First-principles data

When Sc4C2Sb (Cmcm) is calculated with DFT (r2SCAN), the energy above hull is 31 meV/atom, the cohesive energy is 5.63 eV/atom, the states at Fermi level is 0.32 per eV per atom, the unenhanced Sommerfeld coefficient is 5.25 mJ/(mol K²), the density is 4.48 g/cm³ and the formation energy with spin-orbit coupling is -0.786 eV/atom.

We ran DFT (r2SCAN) on Sc6AgIn5 (P2/m) and found that its energy above hull is 25 meV/atom, its cohesive energy is 3.74 eV/atom, its states at Fermi level is 0.63 per eV per atom, its unenhanced Sommerfeld coefficient is 17.6 mJ/(mol K²) and its density is 5.99 g/cm³.

We ran DFT (r2SCAN) on Ni3In with Zn substituted for 9 of the 18 Ni atoms (remark: it fails the test of stability) and found that its volume change on forming from the elements is -10.68 %, its heat of formation is -0.1140 eV/atom and its energy above competing phases is 0.1060 eV/atom.

When a 2D slab of Ni3GaTe2 (P63/mmc) (2 layers) is calculated with PBEsol+DMFT, the electronic heat capacity coefficient γ is 10.410 mJ/(mol K²).

We ran DFT (r2SCAN) on Ca2LaRhPt2Pb3 (Amm2) and found that its energy above hull is 0.0 meV/atom, its cohesive energy is 4.52 eV/atom, its states at Fermi level is 0.63 per eV per atom, its unenhanced Sommerfeld coefficient is 13.41 mJ/(mol K²), its density is 10.46 g/cm³ and its formation energy with spin-orbit coupling is -0.801 eV/atom.

We ran DFT (r2SCAN) on Sr2PdZn3 (Fmmm) and found that its energy above hull is 16 meV/atom, its cohesive energy is 2.41 eV/atom, its states at Fermi level is 0.47 per eV per atom, its unenhanced Sommerfeld coefficient is 6.60 mJ/(mol K²) and its density is 5.40 g/cm³.

When KGdTe4 (P4/nbm) is calculated with r2SCAN+rVV10, the vibrational entropy (50 K) is 51.6 J/(mol K), the vibrational entropy (100 K) is 124.8 J/(mol K), the vibrational entropy (200 K) is 219.0 J/(mol K), the vibrational entropy (298 K) is 277.2 J/(mol K), the vibrational entropy (600 K) is 380.4 J/(mol K) and the vibrational entropy (1000 K) is 456.6 J/(mol K).

When BaAg2SnGe (I4mm) is calculated with DFT (r2SCAN), the energy above hull is 18 meV/atom, the cohesive energy is 3.37 eV/atom, the states at Fermi level is 0.35 per eV per atom, the unenhanced Sommerfeld coefficient is 4.10 mJ/(mol K²), the density is 7.24 g/cm³ and the formation energy with spin-orbit coupling is -0.388 eV/atom.

When ScZr4Zn (P4/mmm) is calculated with DFT (r2SCAN), the energy above hull is 72 meV/atom, the cohesive energy is 4.77 eV/atom, the states at Fermi level is 1.04 per eV per atom, the unenhanced Sommerfeld coefficient is 14.64 mJ/(mol K²) and the density is 5.96 g/cm³.

When Pd3Ag2Sn(001) surface (P2/m) (6.9 Å film) is calculated with PBEsol+DMFT, the electronic heat capacity coefficient γ is 5.034 mJ/(mol K²).

When Ni2IrGe (P4/mmm) is calculated with DFT (r2SCAN), the energy above hull is 42 meV/atom, the cohesive energy is 5.25 eV/atom, the states at Fermi level is 0.42 per eV per atom, the unenhanced Sommerfeld coefficient is 3.96 mJ/(mol K²), the density is 12.92 g/cm³ and the formation energy with spin-orbit coupling is -0.172 eV/atom.

When Ba2ScAlSe5 (Cmc21) is calculated with r2SCAN+rVV10, the isochoric heat capacity (50 K) is 86.4 J/(mol K), the isochoric heat capacity (100 K) is 156.6 J/(mol K), the isochoric heat capacity (200 K) is 200.7 J/(mol K), the isochoric heat capacity (298 K) is 212.4 J/(mol K), the isochoric heat capacity (600 K) is 221.4 J/(mol K) and the isochoric heat capacity (1000 K) is 223.2 J/(mol K).